First-principles data

| crystal | space group | functional | result |
|---|---|---|---|
| Al₂TiLa₃O₉ | P4/mmm, No. 123 | PET-OMat-S (machine-learned potential) | conventional cell volume (Z = 1) 172.8 Å³ |
| KHf2SbS6 | C2/m | r2SCAN+rVV10 | cell volume 553.6 Å³; number of formula units Z 2 |
| TiSrO₃ | Amm2, No. 38 | MACE-MPA-0 (machine-learned potential) | unit cell volume (10 atoms) 123.7 Å³ |
| AlCu₂Pt₅ | Pbam, No. 55 | DFT (r2SCAN) | volume of the conventional unit cell (16 atoms) 226.1 Å³ |